formula; space group; functional; result
tetragonal CsMn4As3; P4/mmm; DFT (r2SCAN); volume of the conventional unit cell (Z = 1) 190.3 Å³
cubic Ti7Ru3Pt6N3; Pm-3m; DFT (r2SCAN); "volume of the conventional unit cell 502.0 Å³; number of atoms in the cell 38; volume per atom 13.21 Å³"
monoclinic AlIn3Br12; C2; HSE06+D3; "volume of the conventional unit cell 1013 Å³; number of formula units Z 2"
Ba6Pb10Zr5O16Se4S6; I4/mmm; DFT (r2SCAN); volume of the conventional unit cell (Z = 2) 1936 Å³
orthorhombic KLiFe2O4; Ama2; DFT (r2SCAN); "volume of the conventional unit cell 491.2 Å³; number of formula units Z 4"
monoclinic Lu6In5SbO18; Cm; r2SCANh; "volume of the conventional unit cell (60 atoms) 816.0 Å³; volume per atom 13.60 Å³"
WMoSe4; P-6m2; GFN1-xTB (tight binding); "volume of the conventional unit cell 116.1 Å³; number of formula units Z 1"
GeB4O7; P21212; r2SCAN+rVV10; volume of the conventional unit cell (24 atoms) 222.0 Å³
hexagonal Ca3SrTa2O9; P63/m; DFT (PBEsol); volume of the conventional unit cell (30 atoms) 436.5 Å³
triclinic LiMn11Ge11O32(CO4); P1; hybrid DFT (HSE06); "volume of the conventional unit cell 700.8 Å³; number of formula units Z 1"
orthorhombic InBO2; Cmc21; r2SCAN+rVV10; volume of the conventional unit cell (Z = 4) 231.7 Å³
SnSi2; I4/mmm; PET-MAD-S 1.6 (machine-learned potential); "volume of the conventional unit cell 120.0 Å³; number of atoms in the cell 6"
rhombohedral BC3N; R3m; DFT (r2SCAN); "volume of the conventional unit cell (hexagonal axes) 276.9 Å³; number of formula units Z 6; volume per atom 9.230 Å³"
orthorhombic Cs3(CO3)Cl; Pnma; r2SCAN+rVV10; "volume of the conventional unit cell 842.6 Å³; number of formula units Z 4"
monoclinic Sr2Ni4SiGe; P21/m; DFT (r2SCAN); volume of the conventional unit cell (16 atoms) 299.3 Å³
orthorhombic NiGe; Pnma; DFT (PBEsol); volume of the conventional unit cell (Z = 4) 104.8 Å³
HfTiN2; P4/mmm; PET-OMAD-S (machine-learned potential); "volume of the conventional unit cell 41.78 Å³; number of formula units Z 1"
TiSi3O8; C2/m; DFT (PBE); volume of the conventional unit cell (24 atoms) 208.3 Å³
orthorhombic TiTa2NbC4; Pmm2; DFT (PBEsol); "volume of the conventional unit cell 85.80 Å³; number of atoms in the cell 8"
orthorhombic SrCaSn; Pnma; optB86b-vdW; volume of the conventional unit cell (Z = 4) 408.1 Å³
orthorhombic Ca2Al2Se5; Ima2; DFT (LDA); "volume of the conventional unit cell 840.8 Å³; number of formula units Z 4"
W10O3N15; P3m1; hybrid DFT (HSE06); "volume of the conventional unit cell (56 atoms) 580.7 Å³; volume per atom 10.37 Å³"
hexagonal La6PdIn2; P-62m; DFT (r2SCAN); volume of the conventional unit cell (9 atoms) 292.1 Å³
B2 CoGa; -; DFT (PBEsol); "volume of the conventional unit cell 23.25 Å³; number of atoms in the cell 2; volume per atom 11.63 Å³"